1. trigonal Y3Te2Se [P-3m1]: r²SCAN volume of the conventional unit cell (6 atoms) 164.8 Å³
2. tetragonal KV2O2F5 [I4/mmm]: r2SCAN+rVV10 cell volume (20 atoms) 241.8 Å³, volume per atom 12.09 Å³
3. orthorhombic Au4SSe [Amm2]: SevenNet-l3i5 (machine-learned potential) cell volume 284.4 Å³, number of formula units Z 2
4. Th2MnN3 [C2/m]: LDA cell volume V 163.2 Å³, number of formula units Z 2
5. InAl2As3 [I-4m2]: GFN1-xTB (tight binding) (remark: doubtful: it relaxed to a cell whose proportions differ from the given one's by over 8%) unit cell volume 275.4 Å³, number of formula units Z 2
6. trigonal Ru4Ir [P-3m1]: r2SCAN+rVV10 unit cell volume 136.2 Å³, number of atoms in the cell 10
7. cubic germanium telluride [Fm-3m]: PET-MAD-S 1.6 (machine-learned potential) cell volume (8 atoms) 213.2 Å³
8. monoclinic tristrontium uranate [P2_1/c]: PBE volume of the unit cell (20 atoms) 330.0 Å³
9. cubic vanadium [Pm-3n]: MEAM (force field) unit cell volume (8 atoms) 113.3 Å³, volume per atom 14.16 Å³
10. trigonal HfTa2C3 [P-3m1]: PET-OMat-S (machine-learned potential) conventional cell volume (Z = 1) 69.67 Å³
11. monoclinic Mg8Pd2Al [C2/m]: r²SCAN unit cell volume (22 atoms) 453.6 Å³
12. monoclinic KRb5Au2Br4 [C2/m]: PBEsol conventional cell volume 948.4 Å³, number of formula units Z 2
13. rhombohedral InGa3B4O12 [R32]: PBE unit cell volume (hexagonal axes, 60 atoms) 586.4 Å³
14. hexagonal Al3Si3O3N5 [P-6]: r²SCAN unit-cell volume (14 atoms) 154.6 Å³
15. trigonal GaInNAs [P3m1]: PBEsol conventional cell volume 74.53 Å³, number of formula units Z 1
16. sillimanite (Al2SiO5) [Pnma]: r²SCAN unit-cell volume 331.7 Å³, number of formula units Z 4
17. alpha-cristobalite silica [P4_12_12]: MACE-MPA-0 (machine-learned potential) cell volume 186.1 Å³, number of formula units Z 4, volume per atom 15.50 Å³
18. AuCu2Al [P4/mmm]: r²SCAN cell volume V 54.69 Å³, number of formula units Z 1
19. rhombohedral Cd5Hg2Te7 [R3m]: SevenNet-l3i5 (machine-learned potential) cell volume V (hexagonal axes) 1535 Å³, number of formula units Z 3, volume per atom 36.56 Å³
20. Cd2ZnS2Se [P3m1]: r²SCAN unit-cell volume 146.2 Å³, number of atoms in the cell 6
21. tetragonal Li8Ag [I4/mmm]: PET-OMAD-S (machine-learned potential) cell volume 328.0 Å³, number of formula units Z 2
22. RbCoI4 [P-1]: r2SCAN+U+rVV10 cell volume (12 atoms) 500.0 Å³
23. tetragonal SrGa2Br6 [P4_2/m]: r²SCAN unit cell volume (18 atoms) 740.9 Å³
24. orthorhombic BaYAgS2Se [Cmcm]: r²SCAN cell volume 617.5 Å³, number of formula units Z 4, volume per atom 25.73 Å³